ZrMgNa2Te4 (P2/m) by r2SCAN+rVV10 → mean electron effective mass 0.41 electron masses